Computed values

Hf4VN4 (space group #87) by PBEsol+DMFT → Sommerfeld coefficient 12.150 mJ/(mol K²)
ErPdSn (space group #62) by r2SCAN meta-GGA (remark: 4f levels left out) → energy above hull (E_hull) 14 meV atom⁻¹, DOS at the Fermi level 0.40 per eV per atom, bare Sommerfeld coefficient 2.82 mJ/(mol K²), crystal density 10.1 g/cm^3, formation enthalpy with spin-orbit coupling -0.967 eV/atom